First-principles data

Ni2CuIn3 intermetallic (P-3m1) | mBEEF | unit cell volume (Z = 1): 92.81 Å³
Sr2YWO6 (strontium yttrium tungsten oxide) (P21/c) | r2SCAN+U | conventional cell volume: 279.4 Å³ | number of formula units Z: 2
W6Ni7 (R-3m) | r2SCAN | cell volume (hexagonal axes, Z = 3): 494.9 Å³
Co3Tl2O8 (cobalt thallium oxide) (C2/m) | r2SCAN | conventional cell volume: 285.6 Å³ | number of atoms in the cell: 26 | volume per atom: 10.98 Å³